Calculated properties

GeNiPt₃Si₃ (space group Pm, monoclinic) by DFT-r2SCAN -> volume of the unit cell (8 atoms) 117.3 Å³, volume per atom 14.66 Å³
AgHgPS₄ (space group I4̄, tetragonal) by DFT-r2SCAN -> volume of the unit cell (14 atoms) 343.2 Å³
tungsten telluride (WTe₂) (space group P6̄m2, hexagonal) by r2SCAN+rVV10 -> volume of the unit cell 239.0 Å³, number of atoms in the cell 9
CdF₆Si (space group P4/mmm, tetragonal) by rev-vdW-DF2 -> volume of the unit cell 139.2 Å³, number of atoms in the cell 8
Al₃NP₂ (space group P4̄m2, tetragonal) by DFT-r2SCAN -> volume of the unit cell 197.3 Å³, number of formula units Z 2
BaHg intermetallic (space group Pm3̄m, cubic) by optB86b-vdW -> volume of the unit cell (Z = 1) 69.49 Å³
FePd₆Au intermetallic (space group P4/mmm, tetragonal) by DFT-r2SCAN -> volume of the unit cell (8 atoms) 119.7 Å³
hafnium manganese antimonide (HfMnSb) (space group P4/nmm, tetragonal) by N12 -> volume of the unit cell 106.1 Å³, number of formula units Z 2
As₂Be₂Ca₃S₂ (space group R3̄m, rhombohedral) by DFT-r2SCAN -> volume of the unit cell (hexagonal axes, 27 atoms) 540.8 Å³
strontium palladium phosphide (SrPd₃P₂) (space group C2/m, monoclinic) by DFT-r2SCAN -> volume of the unit cell (24 atoms) 418.3 Å³
NaCl-type BrRb by DFT-PBEsol -> volume of the unit cell (8 atoms) 321.2 Å³
tungsten tantalum carbide (WTaC₂) (space group P4/mmm, tetragonal) by DFT-PBE -> volume of the unit cell (Z = 1) 43.44 Å³